First-principles data

Q: What does r2SCANh give for MgHfN2 [P3m1] (-0.5% biaxial strain in the (11-20) plane)?
A: The computed bandgap energy is 3.47 eV.

Task: estimate the DFT (r2SCAN) result for La4Si7 [C222_1].
Answer: computed bandgap energy 0.00 eV

Q: What does hybrid DFT (HSE06) give for CsLiUS3 [Cmcm]?
A: The computed bandgap energy is 2.71 eV.

Q: What does HSEsol give for Zn2SiO4 [I-42m]?
A: The computed bandgap energy is 4.46 eV.
In the lab, Zn2SiO4 (willemite, R-3) shows a band gap of 5.4 eV.

Task: estimate the DFT-PBEsol result for WNb [P4_2/mmc] (in the WMo lattice).
Answer: computed bandgap energy 0.00 eV

Task: estimate the HISS result for CoNiCu3 [R3m].
Answer: computed bandgap energy 0.00 eV

Q: What does DFT (r2SCAN) give for Sr2AlNbO6 [Fm-3m] (+1% biaxial (110) strain at constant perpendicular cell length)?
A: The computed bandgap energy is 3.42 eV.

Task: estimate the hybrid DFT (HSE06) result for N-Nb2O5 [C2/m].
Answer: computed bandgap energy 3.04 eV
Experimentally, Nb2O5 (U3O8 type) has a band gap of 3.3 eV.

Q: What does evGW0@r2SCAN give for Ag2ZnSiSSe3 [Cm] (+2.4% biaxial (001) strain at constant perpendicular cell length)?
A: The computed bandgap energy is 1.78 eV.

Q: What does PBEsol+SOC give for NbSiP [P4/nmm]?
A: The computed bandgap energy is 0.00 eV.

Q: What does hybrid DFT (HSE06) give for NaBa2AgBr6 [R3] (under 0.5 GPa)?
A: The computed bandgap energy is 4.36 eV.

Task: estimate the r2SCAN+U result for LiFe2F6 [P4_2/mnm].
Answer: computed bandgap energy 0.33 eV

Task: estimate the HISS+SOC result for WCo2Zn [P4/mmm].
Answer: computed bandgap energy 0.00 eV

Task: estimate the hybrid DFT (HSE06) result for W2Fe21P6 [Fm-3m].
Answer: computed bandgap energy 0.00 eV

Task: estimate the BEEF-vdW result for Pb2CdSnS4 [P4mm] (biaxial ε∥ = +1.5%, (001) plane) (remark: doubtful: the gap is so narrow that the bands may be crossed or inverted).
Answer: computed bandgap energy 0.06 eV

Q: What does hybrid DFT (HSE06) give for MgS [P63/mmc]?
A: The computed bandgap energy is 3.19 eV.

Q: What does hybrid DFT (HSE06) give for LiCuAg2ZrSe4 [P-42m]?
A: The computed bandgap energy is 2.26 eV.

Q: What does PBEsol+U give for Mg3Cd3Se2Te4 [P3m1]?
A: The computed bandgap energy is 0.88 eV.

Task: estimate the rev-vdW-DF2 result for TeS2 [C2] (+3.6% biaxial strain in the (100) plane) (remark: doubtful: it relaxed to a cell whose proportions differ from the given one's by over 8%).
Answer: computed bandgap energy 0.50 eV

Q: What does DFT-PBEsol give for the (001) surface of ordered Sn0.75Ge0.25O2 [Immm] (slab thickness = 10.0 Å)?
A: The computed bandgap energy is 0.89 eV.

Task: estimate the DFT (r2SCAN) result for PtGa [P-62m].
Answer: computed bandgap energy 0.00 eV
As measured, PtGa (B20, P213) has a band gap of 0 eV (a metal, no gap).

Task: estimate the hybrid DFT (HSE06) result for CaCd [Pnma].
Answer: computed bandgap energy 0.00 eV

Q: What does DFT (LDA) give for V2CrIr9 [P4/mmm]?
A: The computed bandgap energy is 0.00 eV.

Task: estimate the hybrid DFT (HSE06) result for a random solid solution of In0.033B0.967P [P6_3mc].
Answer: computed bandgap energy 1.71 eV